the study of adsorption in HSE06 (starting from r2SCAN's structures) run on Mo2Be3B2 (C2/m), (001) surface plane finished: adsorption energy of CO by HSE06 = -2.232 eV
r2SCAN+U run on Ag3NpF8 (I4/mmm) finished: sizes of spin moments (with spin-orbit coupling, Ag) = 0.18 μB, sizes of spin moments (with spin-orbit coupling, Np) = 2.36 μB, net spin moment (with spin-orbit coupling) = 1.95 μB per formula unit
r2SCAN with HSE06 band edges run on Sr3GaN3 (P63/m), antisite strontium on the gallium sublattice finished: transition level above valence band (+1/0) = 0.71 eV, transition level below conduction band (+1/0) = 0.71 eV, transition level above valence band (0/-1) = 1.07 eV, transition level below conduction band (0/-1) = 0.35 eV
r2SCAN meta-GGA run on BAl2As3 (P3m1) finished: volume = 19.9 Å³ per atom
r2SCAN meta-GGA run on rubidium dysprosium sulfate (RbDy(SO4)2) (Pnna), 600 K finished: lattice thermal conductivity (a) = 1.2 W/(m K), lattice thermal conductivity (b) = 0.48 W/(m K), lattice thermal conductivity (c) = 1.5 W/(m K)
r2SCAN+U+rVV10 shifted to the HSE06 gap run on NaCrGe2Cl8 (P-1) finished: refractive index at 589 nm (at 39° from c) = 2.01, refractive index at 589 nm (at 25° from b) = 2.09, refractive index at 589 nm (at 38° from a) = 2.19
r2SCAN meta-GGA run on La2YO3 (P-3m1), +2.4% biaxial strain in the (0001) plane finished: volume = 16.3 Å³ per atom
r2SCAN meta-GGA run on InTiWN2 (P4mm) finished: volume = 13.9 Å³ per atom
TM run on La4Au3Ge (Pmm2) finished: computed band gap = 0.00 eV
r2SCAN meta-GGA run on Cs3RbSr2Ca2As4 (Fmm2) finished: density = 3.700 g/cm³, mean distance to the nearest neighbour = 3.242 Å, lattice constant a = 10.65 Å, lattice constant b = 10.65 Å, lattice constant c = 16.44 Å, mean distance from Rb to its nearest neighbour = 3.612 Å
r2SCAN meta-GGA run on AgAu2Zn6 (C2/m) finished: interband ε2 (0.5 eV) = 93, interband ε2 (0.75 eV) = 44, interband ε2 (1 eV) = 25, interband ε2 (1.25 eV) = 21, interband ε2 (1.5 eV) = 19, interband ε2 (2 eV) = 18
HSE06 + spin-orbit coupling run on YPdAs (Pnma) finished: undoped conductivity over relaxation time (a, 300 K) = 0.71 ×10¹⁸ per Ω m s, undoped conductivity over relaxation time (a, 600 K) = 2.0 ×10¹⁸ per Ω m s, undoped conductivity over relaxation time (a, 900 K) = 3.6 ×10¹⁸ per Ω m s, undoped conductivity over relaxation time (b, 300 K) = 5.0 ×10¹⁸ per Ω m s, undoped conductivity over relaxation time (b, 600 K) = 13 ×10¹⁸ per Ω m s, undoped conductivity over relaxation time (b, 900 K) = 21 ×10¹⁸ per Ω m s
OFR2 run on Ba3CaRu2S9 (P-3m1) finished: computed band gap = 0.00 eV
r2SCAN meta-GGA run on MgGa2SiAs4 (I-42m), 300 K finished: frequency below which heat is carried in 100 nm grains (50%) = 72 cm-1, frequency below which heat is carried in 100 nm grains (90%) = 160 cm-1
r2SCAN meta-GGA run on LiLaNpO5 (C2/c) finished: mean electron mass = 5.30 electron masses
r2SCAN and r2SCAN+rVV10 run on CaAu2F12 (C2) finished: static permittivity = 4.0
r2SCAN+U+rVV10 run on Fr3Fe2Cl8 (C2/m) finished: elastic constant (C11) = 26.4 GPa, elastic constant (C12) = 10.4 GPa, elastic constant (C13) = 10.7 GPa, elastic constant (C22) = 26.1 GPa, elastic constant (C23) = 10.6 GPa, elastic constant (C33) = 35.5 GPa
DFT (PBEsol) run on Zr4SiC2S (P-6m2) finished: volume = 15.4 Å³ per atom
r2SCAN meta-GGA run on Ti3NbN2 (Imm2) finished: energy of formation = -1.32 eV per atom
DFT (PBEsol) run on In3Al2As5 (I-4m2) finished: volume = 25.9 Å³ per atom
r2SCAN meta-GGA run on TaSiAs (P4/nmm) finished: electron phonon coupling lambda = 0.28, three lowest branches share of lambda = 27 %, superconducting temperature = 0.00 K, superconducting temperature anisotropic = 0.00 K, Sommerfeld coefficient with phonon enhancement = 2.1 mJ/(K² mol of formula units), states of both spins at Fermi level = 0.23 per eV per atom
r2SCAN + spin-orbit coupling run on PdBr2 (C2/c) (remark: The undoped crystal's own electrons and holes change the coefficient by 10 μV/K or more up to 10¹⁸ per cm³ at 600 K and up to 10¹⁹ at 900 K, and the second set's often at heavier doping and lower temperature too. Those values, of which some even have their sign reversed, hang on the gap, and on giving electrons and holes the same relaxation time. r2SCAN usually makes a gap too narrow. HSE06 gives these bands a gap of 1.84 eV) finished: undoped conductivity over relaxation time (best conducting, 600 K) = 0.0089 ×10¹⁸ per Ω m s, undoped conductivity over relaxation time (best conducting, 900 K) = 0.22 ×10¹⁸ per Ω m s, undoped conductivity over relaxation time (second, 600 K) = 0.0052 ×10¹⁸ per Ω m s, undoped conductivity over relaxation time (second, 900 K) = 0.12 ×10¹⁸ per Ω m s, undoped conductivity over relaxation time (third, 600 K) = 0.0028 ×10¹⁸ per Ω m s, undoped conductivity over relaxation time (third, 900 K) = 0.054 ×10¹⁸ per Ω m s
r2SCAN meta-GGA run on LaIrGeSi (Cmcm) finished: mean Bader charge (La) = 1.58 e, mean Bader charge (Ir) = -1.86 e, mean Bader charge (Ge) = -0.58 e, mean Bader charge (Si) = 0.86 e
r2SCAN+rVV10 run on NiSi(001) [Pnma]/HfO2(001) [P42/nmc] interface finished: shortest distance across = 1.70 Å, interface dipole = -0.30 eV
r2SCAN meta-GGA run on Ti3Mn2Cu (P4/mmm) finished: density = 6.08 g/cm³
DFT (PBEsol) run on Mg3ZrIr4 (Im-3m) finished: computed band gap = 0.00 eV
r2SCAN+rVV10 run on F-43m GaAs(100) on P-4m2 AlInP2(001) [zincblende (100)], fit 4 finished: shortest distance across = 2.39 Å
r2SCAN meta-GGA run on Ag2PtZrO5 (C2/m) finished: density = 6.86 g/cm³, energy above competing phases = 156 meV/atom, cohesive energy = 4.83 eV/atom
r2SCAN+rVV10 run on Ba2InSe4 (P-1) finished: electrons per atom (filled shells, Ba 5p) = 6.0, band centre from the valence band top (filled shells, Ba 5p) = -12.49 eV, electrons per atom (filled shells, In 5s) = 1.0, band centre from the valence band top (filled shells, In 5s) = -6.04 eV, electrons per atom (filled shells, In 5p) = 1.7, electrons per atom (filled shells, Se 4p) = 4.9
HSE06 hybrid DFT run on KZn2PuCl8 (R-3) finished: computed band gap = 3.67 eV
r2SCAN meta-GGA run on Y2ScPd3 (P-3m1) finished: field gradient Vzz (Sc) = -0.35 ×10²¹ V/m², field gradient's asymmetry (Sc) = 0.00, quadrupole coupling size (Sc) = 1.85 MHz, highest NQR line (Sc) = 0.395 MHz
r2SCAN meta-GGA run on Pb3(IO3)2Cl4 (C2/c) finished: energy above hull = 0.0 meV/atom, cohesive energy = 3.14 eV/atom, density = 6.04 g/cm³, formation energy with spin-orbit coupling = -0.844 eV/atom